At the DFT (r2SCAN) level, rhombohedral Fe8 Hf1 Y3 (space group R3m) shows a total DOS at the Fermi energy calculated with SOC of 0.58 per eV per atom and an E_coh with spin-orbit coupling of 4.61 eV per atom.